DFT results

Pd₂AuCu₂ in C2/m by DFT-PBEsol → unit cell volume 138.5 Å³, number of atoms in the cell 10
Ba6Al4(B6O13)(B6O14)(BO3)2 in P-1 by rev-vdW-DF2 → unit cell volume (Z = 2) 1432 Å³
Ir₄Al₁₃ in C2/m by DFT (r2SCAN) → unit cell volume 1593 Å³, number of atoms in the cell 102
TiTaRu₂ in P4/mmm by DFT-PBEsol → unit cell volume 59.01 Å³, number of formula units Z 1
Si6Ge3CSn2 in Cm by PET-MAD-S 1.6 (machine-learned potential) → unit cell volume (Z = 2) 504.5 Å³
Zn8In2O11 in Immm by DFT (r2SCAN) → unit cell volume 496.9 Å³, number of formula units Z 2
In₄GaP₂Sb₃ in R3m by DFT (LDA) → unit cell volume (hexagonal axes, 30 atoms) 866.4 Å³
tetragonal Mn₃Ge by DFT (LDA) (remark: not the ground state; doubtful) → unit cell volume 88.44 Å³, number of atoms in the cell 8
Mn2Ga5 in P4/mbm by DFT-PBEsol → unit cell volume 198.2 Å³, number of formula units Z 2
Au₆Si in R-3m by r²SCAN+rVV10 → unit cell volume (hexagonal axes) 358.3 Å³, number of formula units Z 3
InGaAs2 in Pna21 by r²SCAN+rVV10 → unit cell volume (16 atoms) 402.2 Å³
MnNi₂Al₃ in P4/mmm by DFT (r2SCAN) (remark: not the ground state; doubtful) → unit cell volume 74.57 Å³, number of formula units Z 1
SrBaHf₂O₆ in P4/mmm by CHGNet 0.3.0 (machine-learned potential) → unit cell volume 145.5 Å³, number of formula units Z 1
MnFe6B2 in Immm by DFT (r2SCAN) → unit cell volume (36 atoms) 373.7 Å³, volume per atom 10.38 Å³
C15 ZrV₂ by PET-MAD-S 1.6 (machine-learned potential) → unit cell volume (24 atoms) 401.6 Å³
VP₂ in C2/m by DFT (r2SCAN) → unit cell volume (12 atoms) 163.5 Å³